Eu4PdPt3 [Pmm2], 151Eu Mössbauer spectrum | r²SCAN | average isomer shift relative to EuF$_3$: -4.6 mm/s